| crystal | theory | remark | result |
|---|---|---|---|
| non-crystalline TiLaOx (Ti:La = 59:41) | r2SCAN+rVV10 | a learned potential made the glass | mean Born effective charge of lanthanum 4.36 e; mean Born effective charge of oxygen -2.53 e; mean Born effective charge of titanium 4.69 e |
| non-crystalline Si-Ca-Zr-O-N (cation ratio Si:Ca:Zr = 64:23:13, N/(N+O) = 0.44) | r2SCAN+rVV10 | a learned potential made the glass | mean Born effective charge of calcium 2.47 e; mean Born effective charge of nitrogen -2.41 e; mean Born effective charge of oxygen -2.04 e; mean Born effective charge of silicon 3.20 e; mean Born effective charge of zirconium 4.41 e |
| non-crystalline aluminum bismuth oxide (Al0.5Bi0.5O1.5) | r2SCAN+rVV10 | a learned potential made the glass | mean Born effective charge of aluminum 2.83 e; mean Born effective charge of bismuth 3.78 e; mean Born effective charge of oxygen -2.20 e |
| amorphous Si35N33H21C11 at 2.658 g/cm³ | r2SCAN+rVV10 | a learned potential made the glass | mean Born effective charge of carbon -1.84 e; mean Born effective charge of hydrogen -0.02 e; mean Born effective charge of nitrogen -2.51 e; mean Born effective charge of silicon 2.96 e |
| non-crystalline silicon lithium oxide (Li/(Si+Li) = 0.1) | r2SCAN+rVV10 | a learned potential made the glass | mean Born effective charge of lithium 1.06 e; mean Born effective charge of oxygen -1.62 e; mean Born effective charge of silicon 3.21 e |
| non-crystalline LaSiZrOx (La:Si:Zr = 59:30:11) | r2SCAN+rVV10 | a learned potential made the glass | mean Born effective charge of lanthanum 4.07 e; mean Born effective charge of oxygen -2.28 e; mean Born effective charge of silicon 3.21 e; mean Born effective charge of zirconium 4.59 e |
| non-crystalline ZrTiWOx (Zr:Ti:W = 50:33:17) | r2SCAN+rVV10 | a learned potential made the glass | mean Born effective charge of oxygen -2.51 e; mean Born effective charge of titanium 4.99 e; mean Born effective charge of tungsten 6.35 e; mean Born effective charge of zirconium 5.48 e |
| non-crystalline SnZnHfOx (Sn:Zn:Hf = 68:23:9) | r2SCAN+rVV10 | a learned potential made the glass | mean Born effective charge of hafnium 4.84 e; mean Born effective charge of oxygen -2.10 e; mean Born effective charge of tin 4.09 e; mean Born effective charge of zinc 2.21 e |
| amorphous Hf65Sc35 oxynitride with 50% N | r2SCAN+rVV10 | a learned potential made the glass | mean Born effective charge of hafnium 4.75 e; mean Born effective charge of nitrogen -3.34 e; mean Born effective charge of oxygen -2.72 e; mean Born effective charge of scandium 3.80 e |
| amorphous Ga61Si24In8Zn7 oxide | r2SCAN+rVV10 | a learned potential made the glass | mean Born effective charge of gallium 2.89 e; mean Born effective charge of indium 3.20 e; mean Born effective charge of oxygen -1.86 e; mean Born effective charge of silicon 3.24 e; mean Born effective charge of zinc 2.17 e |
| non-crystalline B0.7N0.3:H (30 at.% H, 2.651 g/cc) | r2SCAN+rVV10 | a learned potential made the glass; the glass is under strong stress | mean Born effective charge of boron 0.86 e; mean Born effective charge of hydrogen 0.04 e; mean Born effective charge of nitrogen -2.11 e |
| non-crystalline silicon aluminum oxide (Al/(Si+Al) = 0.21) | r2SCAN+rVV10 | a learned potential made the glass | mean Born effective charge of aluminum 2.64 e; mean Born effective charge of oxygen -1.62 e; mean Born effective charge of silicon 3.20 e |
| non-crystalline silicon phosphorus oxide (P/(Si+P) = 0.13) | r2SCAN+rVV10 | a learned potential made the glass; the cells have voids | mean Born effective charge of oxygen -1.57 e; mean Born effective charge of phosphorus 3.36 e; mean Born effective charge of silicon 3.23 e |
| non-crystalline HfScOx (Hf:Sc = 57:43) | r2SCAN+rVV10 | a learned potential made the glass | mean Born effective charge of hafnium 4.95 e; mean Born effective charge of oxygen -2.50 e; mean Born effective charge of scandium 3.82 e |
| non-crystalline LaSrOx (La:Sr = 50:50) | r2SCAN+rVV10 | a learned potential made the glass | mean Born effective charge of lanthanum 3.82 e; mean Born effective charge of oxygen -2.49 e; mean Born effective charge of strontium 2.40 e |